Calculated properties

r2SCAN gives Rh3In2Sn2 (space group R-3m) a reflectance at 450 nm of 45 %, a reflectance at 550 nm of 46 %, a reflectance at 633 nm of 55 % and a reflectance at 650 nm of 56 %.